| Formula | Space group | System | Theory | Remark | Result |
|---|---|---|---|---|---|
| Zn₂Mg₂SeTe₃ | R3m | +2% uniaxial strain along [11-20], other dimensions held | DFT-PBEsol | - | theoretical minimum vertical band gap 1.362 eV |
| AgVCl₅ | C2/c | - | r²SCAN with spin–orbit coupling | - | spin magnetisation 0.06 T |
| C3H9Br2ISe | C2/c | - | DFT-PBEsol | - | volume 15.8 Å3/atom |
| Sc₂OSe₂ | C2/m | - | r²SCAN+rVV10, harmonic | - | r2SCAN wavenumber of the lowest Γ-point optical phonon (negative when imaginary) 63 cm⁻¹; highest optical phonon frequency at the Gamma point calculated with r2SCAN without LO/TO splitting 593 cm⁻¹; lowest r2SCAN phonon frequency at zone-boundary points q = G/2 (negative if imaginary) 30 cm⁻¹; max. imag. phonon freq. (r2SCAN, listed as negative, 0 if none) 0 cm⁻¹; ω_max (r2SCAN) 662 cm⁻¹; average phonon frequency ⟨ω⟩ calculated with r2SCAN 231 cm⁻¹ |
| V₄SiTe₄ | Pbam | - | DFT-HSE06 | - | maximum absolute site-projected moment within V spheres 1.74 μ_B |
| Ag₂InGaTe₄ | I4̄ | Sn_In center | r²SCAN+rVV10 with HSE06 band edges | - | FWHM at room temperature of the luminescence from hole capture by a centre of charge 0 0.23 eV |
| Cu3SbTe2S2 | Cmm2 | - | optPBE-vdW | - | volume 24.7 Å3/atom |
| Rb₂PaSnSe₄ | P2/m | - | r²SCAN+rVV10 | - | cohesive energy 4.17 eV atom⁻¹; ρ 5.47 g/cm^3 |
| CoAl | P2₁3 | - | PBEsol+DMFT | - | largest persistent d-electron local moment in the paramagnet 0.223 μ_B; largest instantaneous d-shell magnetic moment 1.351 μ_B |
| Co₃Ir | Pmm2 | - | DFT-r2SCAN | - | average Bader volume of Co 10.4 Å³; average Bader volume of Ir 16.1 Å³ |
| Sr₂InF₇ | P2₁/c | hole transport | HSE06 with spin–orbit coupling | The holes are so heavy that they may hop rather than move in bands, which the calculation assumes | absolute Seebeck coefficient S(T = 600 K) at doping level N = 1e+18 cm⁻³ 867 μV/K; absolute Seebeck coefficient S(T = 600 K) at doping level N = 1e+19 cm⁻³ 669 μV/K; absolute Seebeck coefficient S(T = 600 K) at doping level N = 1e+20 cm⁻³ 471 μV/K; absolute Seebeck coefficient S(T = 600 K) at doping level N = 1e+21 cm⁻³ 272 μV/K |
| HfTiCu₃ | P4/nmm | - | DFT-PBEsol | - | DOS within ~0.4 eV of EF 0.505 states/eV per atom |
| USCl₉ | P2₁2₁2₁ | - | r²SCAN+rVV10 | - | principal EFG component Vzz at the S site -16.0 ×10²¹ V/m²; EFG asymmetry parameter η at the S site 0.00; magnitude of CQ(S) 26.9 MHz; highest-frequency S NQR line 13.4 MHz |
| CdCoSnSe₄ | I4̄ | - | DFT-r2SCAN | not the ground state | lowest optical phonon frequency at Γ (imaginary shown as negative) 58.74 cm⁻¹ |
| AlTaO₄ | Pbcn | hole transport | HSE06 with spin–orbit coupling | - | maximum power factor divided by relaxation time at room temperature 18 ×10¹⁰ W/(m K² s); maximum power factor divided by relaxation time at 600 K 32 ×10¹⁰ W/(m K² s); maximum power factor divided by relaxation time at 900 K 40 ×10¹⁰ W/(m K² s) |
| AgAl₇ | P2/m | - | EAM (force field) | without LO-TO splitting | maximum zone-center phonon frequency (no LO-TO splitting) 298 cm⁻¹ |
| Cu₂Fe₂Ge₄O₁₃ | P2₁/m | - | r²SCAN+U | - | C11 141 GPa; C12 55.4 GPa; C13 72.5 GPa; C22 114 GPa; C23 73.3 GPa; C33 287 GPa |
| Rb₄Hg₃Zn₃Ge₂Se₁₂ | C2/c | - | DFT-HSE06 | - | theoretical minimum direct band gap 1.82 eV |
| SrTaRh₂ | P4/mmm | - | DFT-r2SCAN | - | DOS at the Fermi level 0.82 per eV per atom |
| Pb2CdTe3 | P-3m1 | neutral Te vacancy (next to 3 Cd and 3 Pb), 24-atom cell | DFT-r2SCAN | doubtful: the cell may not be fully relaxed | mean radial displacement of the defect's first coordination shell (positive outward) 0.029 Å; displacement d_max of the most displaced host atom 0.303 Å |
| PtIr₂O₆ | P4₂/mnm | - | DFT-PBEsol | - | magnetic moment per atom 0.00 μ_B/atom |
| Sr₅Ti₅O₁₃ | P4/m | double counting: following, bands: r2scan, kelvin: 600 | r²SCAN+DMFT at 600 K, paramagnetic | - | Eg (DMFT, paramagnetic) 0.0 eV; long-time local moment from DMFT 0.51 μ_B; DMFT instantaneous local magnetic moment 1.384 μ_B |
| Ag₂GaAlSe₄ | I4̄ | N_Se center | DD-RSH-CAM | - | transition level ε(-/0) measured from the VBM 0.43 eV; transition level ε(-/0) measured down from the CBM 1.98 eV |
| BeZn3Se4 | Pm | +2.4% biaxial strain in the (010) plane | SevenNet-l3i5 (machine-learned potential) | - | E_strained − E_unstrained 8.574 meV/atom; average in-plane stress (σxx + σyy)/2 (tensile > 0) 2.562 GPa |